First-principles data

Formula & Symmetry & Method & Result \\
\hline
DyPtAl & P-62m & DFT (PBE) & unit-cell volume 178.8 Å³; number of formula units Z 3; volume per atom 19.87 Å³ \\
cubic barium metastannate & - & RPBE & unit-cell volume 74.79 Å³; number of formula units Z 1 \\
Hf$_2$SiGeO$_8$ & I-4m2 & MS2 & unit-cell volume 265.3 Å³; number of formula units Z 2 \\
Rb3Ba2PaS6 & C2/m & r²SCAN+rVV10 & unit-cell volume 763.2 Å³; number of formula units Z 2 \\
BaSr4O5 & C2/m & DFT (r2SCAN) & unit-cell volume 359.6 Å³; number of formula units Z 2 \\
YFeC$_2$ & P4/nmm & DFT (PBEsol) & unit-cell volume (Z = 2) 89.16 Å³ \\
Ti3VWC5 & R3m & DFT (PBEsol) & unit-cell volume (hexagonal axes) 291.1 Å³; number of atoms in the cell 30 \\
MgCdS$_2$ & Cm & DFT (PBEsol) & unit-cell volume 377.7 Å³; number of atoms in the cell 16 \\
KScIr5Ge2 & P4/mmm & DFT (r2SCAN) & unit-cell volume 167.9 Å³; number of atoms in the cell 9; volume per atom 18.66 Å³ \\
ScNi2Si2 & I4/mmm & vdW-DF2 & unit-cell volume (Z = 2) 147.7 Å³; volume per atom 14.77 Å³ \\
Zr$_3$Re$_2$Si$_3$C & P6$_3$/mcm & DFT (r2SCAN) & unit-cell volume (18 atoms) 267.8 Å³; volume per atom 14.88 Å³ \\
LaIn$_3$ & Pm-3m & PBE+D3 & unit-cell volume (4 atoms) 106.4 Å³ \\
wurtzite MgO & P63mc & r²SCAN+rVV10 & unit-cell volume (4 atoms) 46.81 Å³; volume per atom 11.70 Å³ \\
Ti$_8$IrSi$_2$ & C2/m & DFT (r2SCAN) & unit-cell volume (22 atoms) 351.1 Å³ \\
CuInGe$_2$O$_6$ & R3 & hybrid DFT (HSE06) & unit-cell volume (hexagonal axes, Z = 3) 299.3 Å³ \\
Zr$_2$NiP$_2$ & P6$_3$/mmc & DFT (r2SCAN) & unit-cell volume (Z = 2) 160.5 Å³; volume per atom 16.05 Å³ \\